First-principles data

compound	space group	functional	isochoric heat capacity (50 K) [J/(mol K)]	isochoric heat capacity (100 K) [J/(mol K)]	isochoric heat capacity (200 K) [J/(mol K)]	isochoric heat capacity (298 K) [J/(mol K)]	isochoric heat capacity (600 K) [J/(mol K)]	isochoric heat capacity (1000 K) [J/(mol K)]
Ba2CuO2F	R-3m	r2SCAN	51.0	88.8	120.6	133.2	144.6	147.6
K2NiF4-type Rb2MgF4	I4/mmm	r2SCAN	39.9	89.6	138.6	156.1	169.4	172.9
AuGaSe2	P42/m	r²SCAN+rVV10	42.8	69.6	89.6	94.8	98.4	99.2
MgGa2O4	P4122	r2SCAN	9.1	37.8	94.5	126.7	159.6	168.7